With hybrid DFT (HSE06), we obtain for Ca2YS3 (space group P-3m1) (+3% uniaxial strain along [0001], other dimensions held) a wavenumber of the lowest-lying optical phonon at the Brillouin zone centre (negative if imaginary) of 111.0 cm⁻¹.

Calculations on InS (space group R3m, No. 160) (at 300 K) with r²SCAN+rVV10 yield a lattice contribution to the thermal conductivity parallel to a of 16 W m⁻¹ K⁻¹, a κ_L,b of 16 W m⁻¹ K⁻¹ and a phonon thermal conductivity parallel to c of 2.1 W m⁻¹ K⁻¹.

With DFT (r2SCAN), we obtain for DyBi2O4Cl (space group P4/mmm) a Dy root mean square displacement (1D RMSD) at 0 K of 0.031 Å, a Bi root mean square displacement (1D RMSD) at 0 K of 0.030 Å, an O root mean square displacement (1D RMSD) at 0 K of 0.055 Å and a Cl root mean square displacement (1D RMSD) at 0 K of 0.065 Å.

Calculations on SrPd9Ga3 (space group C2/m, No. 12) with DFT (r2SCAN) yield a strontium electric field gradient (V_zz) of -1.28 ×10²¹ V/m², a Sr quadrupolar asymmetry parameter η_Q of 0.15, a Sr quadrupolar coupling constant C_Q (absolute value) of 9.43 MHz and a highest NQR transition frequency for Sr of 1.57 MHz.

Calculations on interstitial Y (Y_i) in Y3AlO6 (space group Cmc21, No. 36) (in the growth that favours it most) with r²SCAN with HSE06 band edges yield a ΔH_f (E_F = E_VBM + E_g/2) of 2.91 eV.

Calculations on Ti4GaC2 (space group Cmcm, No. 63) with DFT (r2SCAN) yield a shear modulus μ of 120.6 GPa and a modulus of elasticity of 295 GPa.

With hybrid DFT (HSE06), we obtain for BaW2O6 (space group C2/m, No. 12) a volume of 15.1 Å³ per atom.

With DFT (r2SCAN), we obtain for Rb3NpF8 (space group I4/mmm) a volume of 19.1 Å³ per atom.

With DFT (r2SCAN), we obtain for FrPb(CO3)F (space group P-6m2, No. 187) an electron effective mass of 0.57 m₀.

With r²SCAN+rVV10, we obtain for Y3Ru2Au (space group P4/mmm) a volume of 20.4 Å³ per atom.

With optPBE-vdW, we obtain for Al at the Cd position (Al_Cd) (site 6 of 7) in MgCd7SSe7 (space group P3m1, No. 156) (1 in 21) (remark: doubtful: it includes the strain energy of another functional's geometry) an energy of substitution of -0.07 eV.

Calculations on K4La3PrS8 (space group R-3m, No. 166) with r²SCAN+rVV10 yield a volume of 28.5 Å³ per atom.

With DFT (r2SCAN), we obtain for MgFe6As4 (space group P-6m2, No. 187) (remark: metallic, and in good metals electrons carry most of the heat) a ratio of bulk modulus to shear modulus of 2.21, a P-wave velocity V_P of 4.76 km/s, a transverse elastic wave velocity v_t of 2.53 km/s, a v_m of 2.82 km/s, a Debye temperature θ_D of 346 K and a lower limit of lattice thermal conductivity of 0.93 W m⁻¹ K⁻¹.

Calculations on the (110) face of MnPtCuAl (space group F-43m, No. 216) (6.4 Å film) with DFT (PBEsol) yield an E_vac − E_F of 4.68 eV.

Calculations on the (010) face of Sr3In2(AsO4)4 (space group P21/c, No. 14) with DFT (r2SCAN) yield a surface ionisation energy of 6.85 eV.

With r²SCAN+rVV10 with HSE06 band edges, we obtain for the Pt (100)/Cu2ZnGeSe4 (001) interface (remark: this method failed a lab check: a barrier's change between two metals on one substrate) an n-type barrier height of 0.0855 eV and a p-type barrier height of 0.710 eV.

Calculations on SrIr3Al2 (space group P6/mmm, No. 191) with DFT (r2SCAN) yield a calculated density of 11.27 g cm⁻³, a mean nearest-neighbour distance of 2.643 Å, an a-axis lattice constant of 5.631 Å, a lattice parameter c of 3.854 Å and an average of the 6 shortest interatomic distances from the Al site of 2.521 Å.

With r²SCAN+U, we obtain for BiNiB3O7 (space group Aem2, No. 39) a ΔE_f of -2.22 eV atom⁻¹.

Calculations on C35H24N2O14Rh2 (space group P-1) with r²SCAN+rVV10 yield a volume of 10.9 Å³ per atom.

Calculations on the (10-11) face of Sr3Bi2 (space group R-3c, No. 167) (10.4 Å film) with DFT (PBEsol) yield a surface EA of 2.86 eV.

Calculations on CsLiPuBr5 (space group C2/c, No. 15) with hybrid DFT (HSE06) yield a calculated bandgap of 3.30 eV.

Calculations on Zr2CoAu (space group Amm2, No. 38) with DFT (r2SCAN) yield a Zr 4d PDOS at E_F (states/eV/Zr atom) of 0.48, a Co 3d PDOS at E_F (states/eV/Co atom) of 0.17 and an Au 5d PDOS at E_F (states/eV/Au atom) of 0.047.

With hybrid DFT (HSE06), we obtain for BaCa2VF8 (space group P2/m) a calculated bandgap of 3.62 eV.

With PET-OMAD-S (machine-learned potential), we obtain for BeAg2SiS4 (space group I-4, No. 82) a bulk modulus B of 76 GPa.

With r²SCAN+rVV10, we obtain for C32H34B2N4O4 (space group P-1, No. 2) a calculated minimum direct band gap of 1.05 eV.

With HSE06+SOC, we obtain for holes in Föppl-structure Li2O2 a thermopower at 600 K for a doping level of 1e+18 cm⁻³ of 846 uV/K, a thermopower at 600 K for a doping level of 1e+19 cm⁻³ of 648 uV/K, a thermopower at 600 K for a doping level of 1e+20 cm⁻³ of 450 uV/K and a thermopower at 600 K for a doping level of 1e+21 cm⁻³ of 253 uV/K.

With r²SCAN+rVV10, we obtain for PdPtTe4 (space group P2/m) a mean Bader charge on palladium atoms of -0.17 e, a mean Bader charge on platinum atoms of -0.45 e and a mean Bader charge on tellurium atoms of 0.15 e.

Calculations on Y2MgSb4 (space group P-4m2, No. 115) with r²SCAN+rVV10 yield an elastic constant C11 of 110 GPa, an elastic constant C12 of 68.6 GPa, an elastic constant C13 of 32.3 GPa, an elastic constant C33 of 78.2 GPa, an elastic constant C44 of 32.0 GPa and an elastic constant C66 of 51.1 GPa.

With DFT (r2SCAN), we obtain for MgYPdAu (space group F-43m, No. 216) a calculated density of 8.768 g cm⁻³, a mean nearest-neighbour distance of 2.948 Å, an a-axis lattice constant of 6.808 Å and an average of the 8 shortest interatomic distances from the Au site of 2.948 Å.

With DFT (r2SCAN), we obtain for Ti2Ir2Cu2GaAl (space group P-4m2) a copper electric field gradient (V_zz) of -0.27 ×10²¹ V/m², a Cu quadrupolar coupling constant C_Q (absolute value) of 1.44 MHz, a highest NQR transition frequency for Cu of 0.723 MHz, a gallium electric field gradient (V_zz) of 0.27 ×10²¹ V/m² and a Ga quadrupolar asymmetry parameter η_Q of 0.00.

Calculations on V4CN (space group C2/m, No. 12) with DFT (r2SCAN) yield an elastic constant C44 of 138 GPa, an elastic constant C55 of 141 GPa, an elastic constant C66 of 139 GPa, an elastic constant C15 of 49.6 GPa, an elastic constant C25 of -10.9 GPa and an elastic constant C35 of -42.2 GPa.

With r²SCAN+rVV10, we obtain for C3H9N9O2 (space group P21, No. 4) a ratio of bulk modulus to shear modulus of 2.98, a P-wave velocity V_P of 4.20 km/s, a transverse elastic wave velocity v_t of 2.02 km/s, a v_m of 2.27 km/s, a Debye temperature θ_D of 331 K and a lower limit of lattice thermal conductivity of 1.1 W m⁻¹ K⁻¹.